Calculated properties

At the r2SCAN+U level, Be3Mn4Si3O12Se (P-43n, no. 218) shows a total magnetic moment of 0.00 μB/formula unit.

At the GGA-PBEsol level, FeCo (Pmma, no. 51) (remark: another spin order may be lower) shows a total magnetic moment of 1.00 μB/formula unit.